Formula	Space group	Functional	Calculated QP gap E_g (G₀W₀, no e–h interaction) [eV]
rhombohedral Bi3AsTe6	R3m, No. 160	G₀W₀@r2SCAN, before the exciton	0.52